First-principles data

r2SCAN run on Ni₂BO₃F (No. 62) finished: magnetic moment per formula unit = 0.00 μB
r2SCAN run on Ti2Ni5Rh (Pbam) finished: total spin moment per formula unit = 0.55 μB
r²SCAN+rVV10 run on Nb₃Fe₃Ni₃InGa₂ (No. 44) (remark: another spin order may be lower) finished: magnetic moment per formula unit = 5.97 μB
r2SCAN run on ScCuBe4 (P6/mmm) finished: magnetic moment per formula unit = 0.00 μB
r2SCAN run on TaNb4C5 (Immm) finished: M_tot = 0.00 μB per formula unit
r²SCAN+rVV10 run on Heusler Co2TiAl (Fm-3m) (remark: in its own antiferromagnetic order) finished: total magnetic moment = 0.00 μB/formula unit
PBEsol run on FeTe (F-43m) (remark: not the ground state) finished: M_tot = 2.51 μB per formula unit
r²SCAN+rVV10 run on dipotassium hexaiodorhenate (No. 14) finished: total spin moment = 0.00 μB per formula unit